## PdSe₂ (No. 14)
LDA results
remark: doubtful: it relaxed to a cell whose proportions differ from the given one's by over 8%
volume of the unit cell: 117.7 Å³
number of atoms in the cell: 6

## YMg2O2(PO4) (P-1)
r2SCAN+rVV10 results
unit cell volume (Z = 2): 237.4 Å³
volume per atom: 11.87 Å³

## RbCuC2 (P4/mmm)
PBEsol results
unit-cell volume: 97.59 Å³
number of atoms in the cell: 4
volume per atom: 24.40 Å³

## CuInCl₄ (No. 82)
LDA results
cell volume V (Z = 2): 279.5 Å³

## IrNiSi₄ (No. 166)
LDA results
cell volume (hexagonal axes): 251.7 Å³
number of formula units Z: 3

## hexagonal FeInO₃ (No. 194)
r2SCAN results
volume of the conventional unit cell: 117.4 Å³
number of formula units Z: 2

## SnBiSbS4 (R3m)
LDA results
volume of the conventional unit cell (hexagonal axes): 492.2 Å³
number of formula units Z: 3

## Ba₂Mg₄Se₅S (No. 5)
rMS-RPBEl results
unit-cell volume: 640.9 Å³
number of atoms in the cell: 24